DFT results

Zn$_{8}$AgSe$_{9}$ (zinc silver selenide) [#1], closely spaced dopants by rMS-RPBEl (remark: doubtful: it includes the strain energy of another functional's geometry) → pair association energy (negative favors association) -0.228 eV
Cu4Al7NiO16 [P2/m], far pair by PBEsol (remark: doubtful: the cells may differ in a second way, such as a distortion that only some of them made, so their differences needn't come from the stated change) → pair association energy (negative favors association) 0.073 eV